Calculated properties

Y2TaAlC2 (P63/mmc) was studied in r²SCAN, where its unit cell volume (Z = 2) equals 205.3 Å³.

MoNbSi4 (Amm2) was studied in GGA-PBEsol, where its unit cell volume (12 atoms) equals 168.5 Å³ and its volume per atom equals 14.04 Å³.

Within MACE-MPA-0 (machine-learned potential), Al2ScInN4 (P2/m) is found to have a unit cell volume of 82.88 Å³, a number of formula units Z of 1 and a volume per atom of 10.36 Å³.

ZrReS4 (P-6m2) was studied in LDA, where its unit cell volume (6 atoms) equals 112.8 Å³ and its volume per atom equals 18.81 Å³.

Na10Li18Si7O28 (P1) was studied in r²SCAN, where its unit cell volume equals 662.1 Å³ and its number of formula units Z equals 1.

Within PET-OMat-S+D3(BJ) (machine-learned potential), In3AlP4 (P3m1) is found to have a unit cell volume of 193.1 Å³ and a number of formula units Z of 1.

Cu2PdSn (P4/mmm) was studied in LDA, where its unit cell volume equals 56.07 Å³ and its number of formula units Z equals 1.

Bi4As2Se3 (P-3m1) was studied in rVV10, where its unit cell volume (Z = 1) equals 263.5 Å³.

Cu5Zn (P-3m1) was studied in GGA-PBEsol, where its unit cell volume equals 70.20 Å³ and its number of atoms in the cell equals 6.

Sc3Pb2 (R-3m) was studied in GGA-PBEsol, where its unit cell volume (hexagonal axes, 30 atoms) equals 775.9 Å³.

LiAg4Fe3F14 (R-3m) was studied in r²SCAN, where its unit cell volume (hexagonal axes, Z = 3) equals 867.9 Å³.

MgAl2Ge2 (P-3m1) was studied in r2SCAN+rVV10, where its unit cell volume (Z = 1) equals 97.09 Å³.

Within r2SCAN+rVV10, Tl3CdSbO5 (P1) is found to have a unit cell volume (Z = 2) of 376.8 Å³ and a volume per atom of 18.84 Å³.

Pb2OF5 (C2/m) was studied in LDA, where its unit cell volume equals 482.6 Å³ and its number of formula units Z equals 4.

LiGdHg16Be2Se20 (P-4) was studied in HSEsol, where its unit cell volume equals 1073 Å³ and its number of atoms in the cell equals 40.

SnO2 (P2_13) was studied in LDA, where its unit cell volume (Z = 8) equals 459.2 Å³.

Within r²SCAN, Mg3IrO6 (R-3) is found to have a unit cell volume (hexagonal axes, Z = 6) of 649.2 Å³.

Within HSE, Ba2SrWO6 (I4/m) is found to have a unit cell volume of 314.6 Å³ and a number of formula units Z of 2.

Within GGA-PBEsol, Nb3CoBi (P2_1/m) is found to have a unit cell volume of 181.3 Å³ and a number of formula units Z of 2.

Sr2P2S6 (P2_1/c) was studied in r2SCAN+rVV10, where its unit cell volume equals 472.4 Å³ and its number of atoms in the cell equals 20.

Within revTPSS, Rb2NaAlCl6 (Fm-3m) is found to have a unit cell volume (40 atoms) of 1060 Å³.

Within HSE, In4GaN5 (I-4) is found to have a unit cell volume (20 atoms) of 291.6 Å³.

Within GGA-PBE, AlTaO4 (Cmc21) is found to have a unit cell volume of 293.9 Å³, a number of formula units Z of 4 and a volume per atom of 12.25 Å³.

Within PET-MAD-S 1.6 (machine-learned potential), Cu2Au6In (Immm) is found to have a unit cell volume (Z = 2) of 304.6 Å³.

Within LDA, Ca2ScTaO6 (Pmm2) is found to have a unit cell volume (10 atoms) of 125.5 Å³ and a volume per atom of 12.55 Å³.

Within r²SCAN, Tm2BeO4 (Pnma) is found to have a unit cell volume (Z = 4) of 346.4 Å³ and a volume per atom of 12.37 Å³.

wurtzite CuCl was studied in PW91, where its unit cell volume equals 81.59 Å³, its number of formula units Z equals 2 and its volume per atom equals 20.40 Å³.

MgCdZn2O4 (P3m1) was studied in LDA, where its unit cell volume (16 atoms) equals 199.3 Å³.

BeTe (F-43m) was studied in r²SCAN, where its unit cell volume (Z = 4) equals 181.1 Å³ and its volume per atom equals 22.64 Å³.

Within PET-OMat-S (machine-learned potential), SrAu3Ga2 (P6/mmm) is found to have a unit cell volume of 127.1 Å³ and a number of atoms in the cell of 6.

Ca9Ni24H29 (Cmmm) was studied in r²SCAN, where its unit cell volume (124 atoms) equals 1143 Å³.

MgPbSnS3 (P3m1) was studied in GGA-PBEsol, where its unit cell volume equals 134.4 Å³ and its number of atoms in the cell equals 6.